With DFT-r2SCAN, we obtain for SnTiH$_{6}$ in Fm$\bar{3}$m a conventional cell volume of 416.5 Å³ and a number of atoms in the cell of 32.

With DFT-r2SCAN, we obtain for In$_{2}$NbO$_{5}$ in P2/c a cell volume V of 860.2 Å³, a number of atoms in the cell of 64 and a volume per atom of 13.44 Å³.

Calculations on CdHgTe$_{2}$ in R3m with DFT-PBEsol yield a unit-cell volume (hexagonal axes) of 412.9 Å³ and a number of formula units Z of 3.

Calculations on LiFeBO$_{3}$ in P1 with r2SCAN+U yield a unit-cell volume of 176.0 Å³ and a number of formula units Z of 3.

With DFT-PBEsol, we obtain for Sn$_{2}$Sb$_{2}$Se$_{5}$ in Cm a volume of the unit cell (18 atoms) of 493.1 Å³.

With PET-OMat-S (machine-learned potential), we obtain for SrPdGa$_{2}$Si in C2 a unit cell volume of 199.6 Å³ and a number of formula units Z of 2.

With DFT-HSE06, we obtain for SrSnGeO$_{5}$ in C2/c a unit cell volume (32 atoms) of 433.9 Å³.

Calculations on W$_{2}$GeP in P4mm with DFT (LDA) yield a unit cell volume of 56.82 Å³ and a number of formula units Z of 1.

Calculations on Ti$_{2}$Pt$_{2}$InAl in P$\bar{6}$m2 with DFT-r2SCAN yield a volume of the conventional unit cell of 98.64 Å³ and a number of formula units Z of 1.

With DFT-r2SCAN, we obtain for Ni$_{4}$Au$_{2}$Si$_{7}$ in C2/m a conventional cell volume of 358.0 Å³ and a number of formula units Z of 2.

With DFT-r2SCAN, we obtain for Th$_{2}$FeRuC$_{2}$H$_{2}$ in Pmmm a volume of the conventional unit cell (8 atoms) of 107.6 Å³.

With r2SCAN+rVV10, we obtain for Cs$_{2}$CoPdF$_{6}$ in Fm$\bar{3}$m a cell volume V of 620.4 Å³, a number of formula units Z of 4 and a volume per atom of 15.51 Å³.